Q: What does r²SCAN+rVV10 give for SrCaMgSbP in Cmc21 (at 300 K)?
A: The median mean free path (MFP) of heat-conducting phonons is 40 nm, the median speed of heat-carrying phonons is 2.3 km s⁻¹ and the median lifetime of heat-carrying phonons is 16 ps.

Task: estimate the r²SCAN with the gap of HSE06, with independent particles result for Zn2Sn2Sb3As in C2.
Answer: optical constant k of the film at 365 nm 2.07 and film refractive index at 365 nm 3.78

Task: estimate the HSE06 result for GaCu16Y7O32 in P2.
Answer: E_form -1.61 eV/atom

Q: What does r²SCAN give for Hf4O5N2(111) surface in I4cm?
A: The E_surf is 1.12 J m-2.

Q: What does GGA-PBEsol give for ZrCaN2 in R-3m?
A: The lowest zone-center optical phonon frequency (negative if imaginary) is 145.8 1/cm.

Q: What does r²SCAN with HSE06 band edges give for a substitutional Tm impurity at the Ca site in PbSb2O6-type CaSb2O6 in P-31m (in the growth that favours it most) (remark: further charges may be stable)?
A: The formation energy at the VBM for charge state +1 is -2.98 eV.

Task: estimate the PET-OMAD-S (machine-learned potential) result for Cu3Au-type Ir3Hf (at 2 GPa).
Answer: lowest zone-center optical phonon frequency (negative if imaginary) 133.3 1/cm

Task: estimate the r²SCAN result for a randomly mixed alloy of Ag0.312Cu2.688PS4 in Pmn21.
Answer: V/N 17.6 A^3/atom